| Crystal | Symmetry | System | Functional | Result |
|---|---|---|---|---|
| ordered Sc0.5In0.5N | P4/nmm | - | r2SCAN meta-GGA | me* 0.35 m_e |
| Cu3Au-type Cu3Pt | - | -1.2% [001] uniaxial strain | DFT-LDA | volume per atom 11.9 Å3/atom |